Compound; Symmetry; Case; Theory; Hole deformation potential Ξ_h [eV]
LaCuTeSe; P2_1/c, #14; -; strained cells' levels (r2SCAN, without spin-orbit coupling); 0.9
CdGe7Te8; R3m, #160; temperature: 600, bands: hse06, carriers: holes, doping: 19; strained cells' levels (r2SCAN, without spin-orbit coupling); 3.4
alpha-germanium selenide; -; temperature: 300, bands: hse06, carriers: holes, doping: 19; strained cells' levels (r2SCAN, without spin-orbit coupling); 2.3
Tl2GeTe3; P2_1/c, #14; temperature: 600, bands: hse06, carriers: holes, doping: 19; strained cells' levels (r2SCAN, without spin-orbit coupling); 1.7